defect chalcopyrite CdAl2Te4 [I-4, tetragonal]
functional: r2SCAN+rVV10
effective mass of holes in the a–b plane: 0.85 m₀
c-axis hole effective mass: 0.75 m₀

TlCu2O2 [Imma]
functional: DFT (r2SCAN)
m*h,a: 2.1 m₀
mh* (∥ b): 2.8 m₀
c-axis hole effective mass: 4.8 m₀

C18H24CuN6O10 [P-1]
functional: r2SCAN+rVV10
effective mass of holes at 2° to the a-axis: 27 m₀

orthorhombic Ca4PdN2 [Cmcm, orthorhombic]
functional: DFT (r2SCAN)
m*h,a: 0.20 m₀
c-axis hole effective mass: 7.3 m₀
mh* (∥ b): 23 m₀

Fr2Rh3Se4 [Fmmm]
functional: r2SCAN+rVV10
mh* (∥ b): 2.6 m₀
m*h,a: 2.9 m₀

Hf2ON2 [P1]
functional: DFT (r2SCAN)
hole effective mass mh* at 14° to the [011] axis: 1.3 m₀
effective mass of holes at 14° to the bc-plane normal: 2.2 m₀
hole effective mass mh* at 3° to the [01−1] axis: 3.2 m₀

C18H30CdN4O6S2 [P-1]
functional: r2SCAN+rVV10
hole effective mass mh* at 2° to the [10−1] axis: 4.0 m₀
hole effective mass at 3° from the normal to the ac plane: 38 m₀

tetragonal BaCaTe2 [I4_1/amd, tetragonal]
functional: r2SCAN+rVV10
effective mass of holes in the a–b plane: 0.49 m₀
c-axis hole effective mass: 1.0 m₀

triclinic V4O5F7 [P1, triclinic]
functional: r2SCAN+U
mh* along [110]: 3.2 m₀

rhombohedral Li4HgAs2 [R-3m, rhombohedral]
functional: DFT (r2SCAN)
effective mass of holes in the a–b plane: 0.58 m₀
c-axis hole effective mass: 1.0 m₀

tetragonal BaAgTeBr [P4/nmm, tetragonal]
functional: r2SCAN+rVV10
effective mass of holes in the a–b plane: 1.4 m₀
c-axis hole effective mass: 0.53 m₀

orthorhombic Te6O11Cl2 [Cmcm, orthorhombic]
functional: r2SCAN+rVV10
mh* (∥ b): 1.8 m₀
c-axis hole effective mass: 2.6 m₀
m*h,a: 17 m₀

blödite-type Na2Cd(SO4)2·4H2O
functional: DFT (r2SCAN)
mh* (∥ b): 8.1 m₀
m*h,a: 30 m₀

monoclinic tantalum(IV) oxide (TaO2) [P2_1/c, monoclinic]
functional: DFT (r2SCAN)
hole effective mass mh* at 5° to the [101] axis: 0.96 m₀
hole effective mass mh* at 5° to the [10−1] axis: 2.8 m₀
mh* (∥ b): 3.5 m₀

C8H19ClGaN [P-1]
functional: r2SCAN+rVV10
hole effective mass mh* at 11° to the [01−1] axis: 1.1 m₀
hole effective mass mh* at 12° to the [011] axis: 3.7 m₀

Na2Cu(C5O5)2·6H2O [P-1]
functional: r2SCAN+rVV10
hole effective mass mh* at 7° from [010]: 3.1 m₀
effective mass of holes at 28° to the bc-plane normal: 4.3 m₀
hole effective mass mh* at 7° to the [10−1] axis: 14 m₀

Nb2Rh2GaSb [I-42d]
functional: DFT (r2SCAN)
effective mass of holes in the a–b plane: 0.38 m₀
c-axis hole effective mass: 1.6 m₀

monoclinic Sr2MnTaO6 [C2/m, monoclinic]
functional: r2SCAN+U
hole effective mass mh* at 7° to the [101] axis: 1.1 m₀
mh* (∥ b): 1.2 m₀
hole effective mass mh* at 6° to the [10−1] axis: 3.0 m₀

Cu5MnF12 [C2/m]
functional: r2SCAN+U
m*h,a: 1.3 m₀
mh* (∥ b): 2.6 m₀

trigonal Rb2WF6 [P-3m1, trigonal]
functional: r2SCAN+U
effective mass of holes in the a–b plane: 13 m₀
c-axis hole effective mass: 26 m₀

tetragonal Fr5HBr4 [I4/mmm, tetragonal]
functional: r2SCAN+rVV10
effective mass of holes in the a–b plane: 1.2 m₀

triclinic C16H28N2O10PtS4 [P-1, triclinic]
functional: r2SCAN+rVV10
m*h,a: 3.3 m₀

La2Al2GeS8 [Cmc21]
functional: DFT (r2SCAN)
c-axis hole effective mass: 1.0 m₀
mh* (∥ b): 1.2 m₀

orthorhombic LaY3V4O16 [C222, orthorhombic]
functional: DFT (r2SCAN)
mh* (∥ b): 3.5 m₀
c-axis hole effective mass: 4.6 m₀
m*h,a: 7.3 m₀

triclinic RbH2ICl8 [P-1, triclinic]
functional: r2SCAN+rVV10
hole effective mass mh* at 3° to the [1−10] axis: 2.0 m₀
hole effective mass mh* at 5° to the [110] axis: 17 m₀
mh at 4° to the (001) plane normal: 46 m₀

monoclinic NaGeAsO5 [C2/c, monoclinic]
functional: DFT (r2SCAN)
mh at 7° to the (001) plane normal: 1.5 m₀
mh* (∥ b): 5.8 m₀
effective mass of holes at 7° to the a-axis: 7.6 m₀

monoclinic calcium manganese diphosphate (CaMnP2O7) [P2_1/c, monoclinic]
functional: r2SCAN+U
hole effective mass mh* at 12° to the [101] axis: 27 m₀

monoclinic C12H13NO2 [P2_1, monoclinic]
functional: r2SCAN+rVV10
hole effective mass mh* at 21° to the [101] axis: 6.3 m₀
mh* (∥ b): 8.6 m₀
hole effective mass mh* at 2° to the [10−1] axis: 8.8 m₀

CaLaFeO4 [I4mm]
functional: r2SCAN+U
effective mass of holes in the a–b plane: 0.61 m₀

monoclinic BaSI [C2/m, monoclinic]
functional: r2SCAN+rVV10
m*h,a: 0.63 m₀
mh* (∥ b): 1.4 m₀

monoclinic Sr2B5O9(OH) [P2_1/c, monoclinic]
functional: DFT (r2SCAN)
mh at 5° to the (001) plane normal: 8.6 m₀
mh* (∥ b): 12 m₀
effective mass of holes at 5° to the a-axis: 24 m₀

K2AgAlAs2 [Ibam]
functional: r2SCAN+rVV10
c-axis hole effective mass: 0.26 m₀
m*h,a: 0.46 m₀
mh* (∥ b): 47 m₀